At the PBE0@PBE level, SiC (P3m1) ((0001) in-plane biaxial strain of -0.75%) shows a theoretical direct gap E_g,dir of 3.826 eV. As measured, unstrained SiC (cubic, F-43m) has a smallest direct gap of 6.0 eV (300 K).
According to GW (G0W0 from PBE), ordered Ge0.25Si0.75 (R3m) ((0001) in-plane biaxial strain of -1.2%) has a theoretical direct gap E_g,dir of 1.954 eV.
At the optB88-vdW level, InAl2N3 (I-4m2) (-1.5% biaxial strain in the (001) plane) shows a theoretical direct gap E_g,dir of 1.725 eV.
At the HSE06@PBE level, KSnSb (P6_3mc) shows a theoretical direct gap E_g,dir of 0.698 eV.